formula, symmetry, method, result
Cu1 Rh2 Sr4 Zn1, No. 187, r²SCAN+rVV10, interband ε2 (3 eV) 6.5; interband ε2 (5 eV) 2.1
Al2 Pt3, No. 164, r2SCAN meta-GGA, interband ε2 (3 eV) 10; interband ε2 (5 eV) 5.9
Al4 Sn2 Y3, No. 12, r2SCAN meta-GGA, interband ε2 (0.5 eV) 22; interband ε2 (0.75 eV) 18; interband ε2 (1 eV) 22; interband ε2 (1.25 eV) 25; interband ε2 (1.5 eV) 28; interband ε2 (2 eV) 26
Mg6 Sr1 Y1, No. 38, r2SCAN meta-GGA, interband ε2 (3 eV) 7.3; interband ε2 (5 eV) 2.9
Ni2InAs, Pbcm, r2SCAN meta-GGA, interband ε2 (0.5 eV) 105; interband ε2 (0.75 eV) 43; interband ε2 (1 eV) 28; interband ε2 (1.25 eV) 21; interband ε2 (1.5 eV) 19; interband ε2 (2 eV) 15
Ba1 Ca1 N2 Rh2, No. 115, r2SCAN meta-GGA, interband ε2 (3 eV) 7.5; interband ε2 (5 eV) 3.4
Ta3Al3C, Fd-3m, r2SCAN meta-GGA, interband ε2 (3 eV) 15; interband ε2 (5 eV) 13
Co1 Si1 Y1, No. 129, r2SCAN meta-GGA, interband ε2 (3 eV) 8.9; interband ε2 (5 eV) 9.1